{"formula": "Pd14SnSb", "sg": "P4/mmm", "xc": "r2SCAN", "4d-projected electron count per Pd site in the occupied bands": 9.3, "Pd 4d-band center vs. EF (occupied states) [eV]": -2.56, "5s-projected electron count per Sn site in the occupied bands": 1.3, "Sn 5s-band center vs. EF (occupied states) [eV]": -8.30, "5p-projected electron count per Sn site in the occupied bands": 2.4, "Sn 5p-band center vs. EF (occupied states) [eV]": -4.31}
{"formula": "Nb2VRu3", "sg": "Pmma", "xc": "r2SCAN", "4d-projected electron count per Nb site in the occupied bands": 4.1, "Nb 4d-band center vs. EF (occupied states) [eV]": -2.92, "3d-projected electron count per V site in the occupied bands": 3.7, "V 3d-band center vs. EF (occupied states) [eV]": -2.83, "4d-projected electron count per Ru site in the occupied bands": 7.3, "Ru 4d-band center vs. EF (occupied states) [eV]": -3.13}
{"formula": "Ti12Zn3Sn", "sg": "Pmmm", "xc": "r2SCAN", "5p-projected electron count per Sn site in the occupied bands": 3.3, "Sn 5p-band center vs. EF (occupied states) [eV]": -3.26}
{"formula": "ZnN4H8Te", "sg": "P21", "xc": "r²SCAN+rVV10", "5s-projected electron count per Te site in the occupied bands": 1.9, "Te 5s-band center vs. VBM (occupied states) [eV]": -9.81, "5p-projected electron count per Te site in the occupied bands": 5.2, "Te 5p-band center vs. VBM (occupied states) [eV]": -0.90}
{"formula": "MgPd5Au6", "sg": "Immm", "xc": "r2SCAN", "4d-projected electron count per Pd site in the occupied bands": 9.5, "Pd 4d-band center vs. EF (occupied states) [eV]": -2.15, "5d-projected electron count per Au site in the occupied bands": 9.7, "Au 5d-band center vs. EF (occupied states) [eV]": -4.24}
{"formula": "CdHfTeO6", "sg": "P-31c", "xc": "r2SCAN", "5p-projected electron count per Te site in the occupied bands": 1.2, "Te 5p-band center vs. VBM (occupied states) [eV]": -5.06, "2p-projected electron count per O site in the occupied bands": 5.0, "O 2p-band center vs. VBM (occupied states) [eV]": -2.16}
{"formula": "NiIrSn2", "sg": "P-3m1", "xc": "r2SCAN", "5p-projected electron count per Sn site in the occupied bands": 2.6, "Sn 5p-band center vs. EF (occupied states) [eV]": -3.54}
{"formula": "Cr2Rh6Pd", "sg": "C2/m", "xc": "r2SCAN", "3d-projected electron count per Cr site in the occupied bands": 4.8, "Cr 3d-band center vs. EF (occupied states) [eV]": -2.30, "4d-projected electron count per Rh site in the occupied bands": 8.2, "Rh 4d-band center vs. EF (occupied states) [eV]": -2.95, "4d-projected electron count per Pd site in the occupied bands": 9.2, "Pd 4d-band center vs. EF (occupied states) [eV]": -3.55}